* In6CuNi2Pd (space group #6): DFT-r2SCAN average Cu-site bond length (11 nearest neighbors) 2.816 Å